Computed values

Compound	Symmetry	Functional	Result
PbMnSiO4	No. 62	PBE+U	volume of the conventional unit cell (28 atoms) 410.5 Å³
Sr2MgO2Cl2	No. 11	r²SCAN+rVV10	volume of the conventional unit cell 266.3 Å³; number of formula units Z 2
Fr3Ca2H7	No. 139	DFT (r2SCAN)	volume of the conventional unit cell (Z = 2) 540.0 Å³
Ca2Mg3AgAs4	No. 164	DFT (r2SCAN)	volume of the conventional unit cell (Z = 2) 460.6 Å³
In4AlGaP2Sb4	No. 1	DFT-PBEsol	volume of the conventional unit cell (12 atoms) 351.1 Å³
B2 nickel monosilicide	No. 221	DFT (r2SCAN)	volume of the conventional unit cell (2 atoms) 21.92 Å³
GaBP2	No. 115	SevenNet-0+D3(BJ) (machine-learned potential)	volume of the conventional unit cell (Z = 1) 60.51 Å³
Rb2InAlF6	Cm	r²SCAN+rVV10	volume of the conventional unit cell 338.2 Å³; number of atoms in the cell 20; volume per atom 16.91 Å³
Ca4TaNbN6	C2	DFT-PBEsol	volume of the conventional unit cell 302.8 Å³; number of formula units Z 2; volume per atom 12.62 Å³
germanium ditelluride	No. 15	DFT-PBEsol	volume of the conventional unit cell 404.7 Å³; number of atoms in the cell 12
MgSc2Cd	No. 225	MS-PBEl	volume of the conventional unit cell 364.1 Å³; number of formula units Z 4; volume per atom 22.76 Å³
La2Sb	No. 139	DFT (r2SCAN)	volume of the conventional unit cell 396.4 Å³; number of formula units Z 4
CaAu2Ga5	Immm	DFT (r2SCAN)	volume of the conventional unit cell (Z = 2) 305.6 Å³
KGe5As5P2	No. 26	r²SCAN+rVV10	volume of the conventional unit cell (26 atoms) 722.8 Å³
Cs2ZnCl2Br2	No. 139	r²SCAN0+SOC	volume of the conventional unit cell 463.4 Å³; number of formula units Z 2; volume per atom 33.10 Å³
RuRh	No. 166	DFT (r2SCAN)	volume of the conventional unit cell (hexagonal axes) 81.95 Å³; number of formula units Z 3
thulium(III) sulfide	No. 71	DFT (r2SCAN)	volume of the conventional unit cell (10 atoms) 248.3 Å³; volume per atom 24.83 Å³
FeTeSe	No. 31	DFT (r2SCAN)	volume of the conventional unit cell (6 atoms) 134.0 Å³
Sn4As3Se	Cmmm	DFT-PBEsol	volume of the conventional unit cell 383.1 Å³; number of atoms in the cell 16
PdSb32O47	No. 1	r²SCANh	volume of the conventional unit cell (Z = 1) 1385 Å³
Zr2CN	No. 227	DFT-PBEsol	volume of the conventional unit cell 785.5 Å³; number of formula units Z 16
Ba2CoO4	No. 62	r²SCAN+U	volume of the conventional unit cell 470.7 Å³; number of atoms in the cell 28; volume per atom 16.81 Å³
L10 VIr	-	DFT (r2SCAN)	volume of the conventional unit cell (2 atoms) 27.43 Å³
ScVSb	No. 139	DFT (r2SCAN)	volume of the conventional unit cell (Z = 4) 233.6 Å³